Calculated properties

Compound & Symmetry & Functional & Remark & Result & experiment \\
\hline
C13H10CdCl2N6 & P-1 & r2SCAN+rVV10 & - & energy above hull 182 meV/atom; cohesive energy 5.03 eV/atom; density 2.00 g/cm³ & - \\
Nb2Ba4O9 & P-3m1 & r²SCAN & - & energy above hull 26 meV/atom; cohesive energy 6.22 eV/atom; density 5.74 g/cm³ & - \\
Ta2TiZnBa4O12 & P4/mmm & r²SCAN & - & energy above hull 18 meV/atom; cohesive energy 6.38 eV/atom; density 7.51 g/cm³; formation energy with spin-orbit coupling -3.164 eV/atom & - \\
C24H28LiN8S4Sm & I-4 & r2SCAN+rVV10 & 4f levels left out & energy above hull 163 meV/atom; density 1.67 g/cm³ & - \\
NbK3Te2S2 & Fmm2 & r2SCAN+rVV10 & - & energy above hull 55 meV/atom; cohesive energy 3.78 eV/atom; density 3.24 g/cm³; formation energy with spin-orbit coupling -1.191 eV/atom & - \\
Na2SrVO(PO4)2 & Pnma & r2SCAN+U & - & energy above hull 0.0 meV/atom; density 3.59 g/cm³ & - \\
KMoSbO5 & P21/c & r²SCAN & - & energy above hull 0.0 meV/atom; cohesive energy 4.90 eV/atom; density 3.94 g/cm³; formation energy with spin-orbit coupling -1.987 eV/atom & - \\
Al3ScC3 & P63/mmc & r²SCAN & - & energy above hull 0.0 meV/atom; cohesive energy 5.87 eV/atom; density 3.32 g/cm³ & - \\
BeH2Br2 & C2/c & r2SCAN+rVV10 & - & energy above hull 19 meV/atom; cohesive energy 2.97 eV/atom; density 3.08 g/cm³ & - \\
ZnDyCsSe3 & Cmcm & r2SCAN+rVV10 & 4f levels left out & energy above hull 0.0 meV/atom; density 5.61 g/cm³ & density 5.59 g/cm³ (orthorhombic, 153 K, X-ray density) \\
Tl6MnBr8 & Fm-3m & r2SCAN+U+rVV10 & - & energy above hull 55 meV/atom; density 5.73 g/cm³; formation energy with spin-orbit coupling -0.899 eV/atom & - \\
Rb2NpNbO6 & Fm-3m & r²SCAN & - & energy above hull 54 meV/atom; cohesive energy 5.74 eV/atom; density 6.81 g/cm³; formation energy with spin-orbit coupling -2.826 eV/atom & - \\
C16H10N4O5 & C2/c & r2SCAN+rVV10 & - & energy above hull 244 meV/atom; cohesive energy 5.39 eV/atom; density 1.76 g/cm³ & - \\
Sc2ZnS4 thiospinel & - & r²SCAN & - & energy above hull 3 meV/atom; cohesive energy 4.90 eV/atom; density 3.26 g/cm³ & - \\
PdCdTeO6 & P-31c & r²SCAN & - & energy above hull 0.0 meV/atom; cohesive energy 3.72 eV/atom; density 6.58 g/cm³; formation energy with spin-orbit coupling -0.991 eV/atom & - \\
Sn3Cd2O8 & C2/m & r²SCAN & - & energy above hull 41 meV/atom; cohesive energy 4.32 eV/atom; density 6.67 g/cm³; formation energy with spin-orbit coupling -1.649 eV/atom & - \\